First-principles data

According to GGA-PBEsol, ordered Hf0.5Zr0.5O2 (P21) has a unit-cell volume of 133.4 Å³ and a number of atoms in the cell of 12.
According to r²SCAN, Ta2W7 (P-3m1) has a unit-cell volume of 146.4 Å³ and a number of formula units Z of 1.
At the MACE-MPA-0 (machine-learned potential) level, Rh5Cu intermetallic (C2/m) shows a unit-cell volume of 165.7 Å³ and a number of formula units Z of 2.
At the B3LYP level, gallium chloride (GaCl3) (C2/m) (remark: it relaxed far from the starting structure) shows a unit-cell volume (16 atoms) of 1479 Å³.